orthorhombic Mn2SnO6 (Pnma, No. 62), (100) face, on: cation / r2SCAN+U / adsorption energy of H2O on a metal or metalloid ion -1.22 eV / adsorption energy of NH3 on a metal or metalloid ion -1.68 eV / adsorption energy of H2O on a metal or metalloid ion less that of NH3 0.46 eV